First-principles data

Formula & Symmetry & Functional & Result \\
\hline
orthorhombic BaSe$_{3}$ & P2$_{1}$2$_{1}$2, orthorhombic & r2SCAN+rVV10 & unit cell volume 481.3 Å³; number of atoms in the cell 16; volume per atom 30.08 Å³ \\
monoclinic TiGe$_{3}$O$_{8}$ & C2/m, monoclinic & PET-OMAD-S (machine-learned potential) & unit cell volume 231.7 Å³; number of atoms in the cell 24; volume per atom 9.655 Å³ \\
A15 Ti$_{3}$Hg & Pm-3n, cubic & GGA-PBEsol & unit cell volume (8 atoms) 134.3 Å³ \\
tetragonal PtCu & P4/nmm, tetragonal & MS0 & unit cell volume 51.87 Å³; number of formula units Z 2 \\